DFT results

| Formula | Space group | Method | Result |
|---|---|---|---|
| Fm-3m NaCl(100)/P4/nmm LaOBr(001) | - | r2SCAN+rVV10 with HSE06 band edges | VBO (NaCl relative to LaOBr) 0.189 eV; CBO (NaCl relative to LaOBr) 1.85 eV |
| Rb3CrNp2S6 | C2/m | r2SCAN+rVV10 | V/N 26.3 Å^3/atom |